First-principles data

Formula, Space group, Method, "Speed of sound (longitudinal, polycrystalline) [km s⁻¹]", Isotropic aggregate V_S [km s⁻¹], Θ_D (elastic) [K]
PbZrS3, Pm-3m, MACE-MPA-0 (machine-learned potential), 4.290, 2.098, 240.0
BAl3P3As, Pmm2, DFT-PBEsol, 7.487, 4.201, 525.3